DFT results

r2SCAN predicts that monoclinic TiCu2S3 (space group C2/m) has a vibrational Helmholtz energy A_vib at 50 K of 40 meV atom⁻¹, a vibrational Helmholtz energy A_vib at 100 K of 36 meV atom⁻¹, a vibrational Helmholtz energy A_vib at 200 K of 21 meV atom⁻¹, a vibrational Helmholtz energy A_vib at 298 K of -4 meV atom⁻¹, a vibrational Helmholtz energy A_vib at 600 K of -124 meV atom⁻¹ and a vibrational Helmholtz energy A_vib at 1000 K of -340 meV atom⁻¹.
r2SCAN+rVV10 predicts that amorphous Hf67La33 oxynitride with 36% N (remark: a learned potential made the glass) has an isochoric specific heat capacity from harmonic phonons at 100 K of 0.125 J/(g K), an isochoric specific heat capacity from harmonic phonons at 150 K of 0.177 J/(g K), an isochoric specific heat capacity from harmonic phonons at 200 K of 0.216 J/(g K), an isochoric specific heat capacity from harmonic phonons at 250 K of 0.245 J/(g K), an isochoric specific heat capacity from harmonic phonons at 300 K of 0.265 J/(g K) and an isochoric specific heat capacity from harmonic phonons at 400 K of 0.291 J/(g K).
r2SCAN predicts that Sr8AuIn2 (space group C2/m) has an atomization energy per atom of 2.43 eV per atom and a calculated density of 4.28 g/cm^3.
HSE06+SOC gives CB electrons in rhombohedral Sc4Ba3O9 (space group R-3) a thermoelectric power at 600 K and a carrier density of 1e+18 cm⁻³ of -757 μV/K, a thermoelectric power at 600 K and a carrier density of 1e+19 cm⁻³ of -558 μV/K, a thermoelectric power at 600 K and a carrier density of 1e+20 cm⁻³ of -360 μV/K and a thermoelectric power at 600 K and a carrier density of 1e+21 cm⁻³ of -161 μV/K.
r2SCAN predicts that orthorhombic Ti3Sb2 (space group Pnma) has a net spin moment of 0.00 μB per atom.
HSE06 gives trigonal Mn2Tl3LiCl8 (space group P-3m1) a highest Mn on-site moment magnitude within atom-centered spheres of 4.28 μ_B.
r2SCAN+rVV10 gives monoclinic InZnSr2N (space group P21/m) (remark: metallic, and in good metals electrons carry most of the heat) a ratio of bulk to shear moduli (K/G) of 2.27, a longitudinal sound velocity v_L of 3.68 km/s, a transverse acoustic velocity of 1.94 km/s, an average elastic wave velocity v_m of 2.17 km/s, a T_Debye of 220 K and a κ_L,min of 0.49 W/m-K.
HSE06 predicts that Ca2PuBr6 (space group R-3) has a calculated smallest direct band-gap energy E_g,dir of 1.75 eV.